DFT (r2SCAN) run on Sm2Te4O11 (space group C2/c) (remark: 4f levels left out) finished: distance to the convex hull = 0.0 meV/atom, mass density = 6.39 g/cm^3, formation enthalpy with spin-orbit coupling = -1.968 eV per atom
hybrid DFT (HSE06) run on ZnxCd1−xTe (x = 0.1) (space group P6_3mc), disordered solid solution finished: computed fundamental gap including spin–orbit effects = 1.40 eV, computed bowing parameter b of the energy gap = 0.29 eV [lab value: Zn0.1Cd0.9Te (alloy, F-43m): band gap = 1.58 eV (single crystal, 300 K, grown from zone-refined precursors)]
PET-MAD-S 1.6 (machine-learned potential) run on CrB-type YSi (space group Cmcm) finished: min. optical phonon freq. at Γ (imag. as negative) = 143.2 1/cm
r2SCAN+rVV10 run on C16H14N2O3 (space group P-1) finished: C 2p PDOS per atom integrated over occupied states = 2.7, mean energy of the filled carbon 2p states measured from the valence band edge = -5.02 eV, H 1s PDOS per atom integrated over occupied states = 0.7, mean energy of the filled hydrogen 1s states measured from the valence band edge = -5.78 eV, O 2p PDOS per atom integrated over occupied states = 4.3, mean energy of the filled oxygen 2p states measured from the valence band edge = -4.49 eV
DFT (r2SCAN) run on BeGeAs2 (space group I-42d) finished: peak electromechanical coupling k² of the shear thickness mode = 0.3 %, highest e31,f under substrate clamping = 0.15 C m⁻², highest piezoelectric harvester figure of merit = 0.2 GPa
DFT (r2SCAN) run on CaCo4As12 (space group Im-3) finished: EFG asymmetry (As) = 0.47, magnitude of e²qQ/h at the As site = 92.0 MHz, frequency of the uppermost As NQR line = 47.7 MHz
r2SCAN with spin–orbit coupling run on MoWSe4 (space group Cmm2), p-type carriers (remark: The undoped crystal's own electrons and holes change the coefficient by 10 μV/K or more up to 10¹⁸ per cm³ at 900 K, and the second set's often at heavier doping and lower temperature too. Those values hang on the gap, and on giving electrons and holes the same relaxation time. r2SCAN usually makes a gap too narrow. HSE06 gives these bands a gap of 1.43 eV) finished: Seebeck coefficient α for a doping density of 1e+18/cm³ at 600 K = 601 μV K⁻¹, Seebeck coefficient α for a doping density of 1e+19/cm³ at 600 K = 404 μV K⁻¹, Seebeck coefficient α for a doping density of 1e+20/cm³ at 600 K = 221 μV K⁻¹, Seebeck coefficient α for a doping density of 1e+21/cm³ at 600 K = 86 μV K⁻¹
r2SCAN shifted to the HSE06 gap run on Ti3MgLa2Ra2O12 (space group R-3m) finished: refractive index n (λ → ∞) = 2.22, clamped-ion dielectric permittivity ε(∞) = 4.91, index of refraction n for 589 nm light = 2.29, zero-frequency electronic birefringence Δn(0) = 0.029, Δn(589 nm) = 0.031, Vd = 23
r2SCAN with spin–orbit coupling run on C10H8F3NO3S (space group P21) finished: valence-band spin splitting = 0.00 meV, conduction band spin-splitting energy = 4 meV, spin-splitting parameter α of the conduction band = 0.06 eV Å
hybrid DFT (HSE06) run on In4Pd2YLa(010) (space group Amm2), 4.6 Å thick layer (remark: doubtful: it includes the strain energy of another functional's geometry) finished: surface energy per unit area = 1.03 J/m^2
DFT (r2SCAN) run on In5Ir2Sr (space group Immm) finished: mass density = 9.27 g/cm^3, E_hull (compound itself excluded from the hull) = 23 meV/atom, cohesive energy = 3.89 eV per atom, D(EF) = 0.46 per eV per atom
MACE-MPA-0+D3(BJ) (machine-learned potential) run on In2Sc3GaN6 (space group Pm) finished: E_f = -1.01 eV per atom